Calculated properties

rhombohedral Cr1 O12 Rb2 Te3 in R-3m, No. 166 by r²SCAN shifted to the HSE06 gap -> refractive index in the long-wavelength limit 1.94, high-frequency dielectric constant 3.75, refractive index at 589 nm 2.02, double refraction at long wavelengths 0.159, birefringence (λ = 589 nm) 0.252, direct optical absorption onset E_onset at 1 μm⁻¹ 2.51 eV
monoclinic Ge1 Pt1 Ti1 in P21/m, No. 11 by GGA-PBEsol -> minimum optical phonon frequency ω_min at the Γ point (imaginary modes negative) 89.37 cm⁻¹
trigonal F2 O6 P2 Sn1 in P-3, No. 147 by r²SCAN+rVV10 -> V/N 13.1 A^3/atom
trigonal F1 Mn1 Se1 in P3m1, No. 156, +2.25% shear strain between [11-20] and [1-100] by MS-PBEl -> density of states N(E) averaged over approximately EF ± 0.2 eV 0.323 states/eV per atom, Fermi velocity averaged over the Fermi surface 3.191 10⁵ m/s, spin polarization P close to the Fermi level 100 %, largest atomic spin magnetic moment 4.110 μ_B
cubic Al2 Ir1 Rh1 in Fm-3m, No. 225 by r²SCAN -> imaginary part of the dielectric function at 633 nm 15
CoAsS in P213, holes by r²SCAN + SOC (remark: The undoped crystal's own electrons and holes change the coefficient by 10 μV/K or more up to 10¹⁸ per cm³ at 900 K, and the second set's often at heavier doping and lower temperature too. Those values hang on the gap, and on giving electrons and holes the same relaxation time. r2SCAN usually makes a gap too narrow. HSE06 gives these bands a gap of 1.72 eV) -> S (300 K, doping 1e+18 cm⁻³) 602 μV K⁻¹, S (300 K, doping 1e+19 cm⁻³) 405 μV K⁻¹, S (300 K, doping 1e+20 cm⁻³) 222 μV K⁻¹, S (300 K, doping 1e+21 cm⁻³) 79 μV K⁻¹
CaGa4O7(100)/hexagonal MoS2(0001) stack by r²SCAN+rVV10 -> W_sep 0.571 J m⁻², shortest nearest-neighbour distance across the interface 2.61 Å, interface dipole potential step ΔV 1.30 eV
Sc/CdS(0001) interface by r²SCAN with HSE06 band edges (remark: this method failed a lab check: a barrier's change between two contacts on one III–V crystal; this method failed a lab check: a barrier's change between two nitrides or other such compounds on Si or Ge) -> Schottky barrier height for electrons -0.23 eV, Schottky barrier height for holes 2.39 eV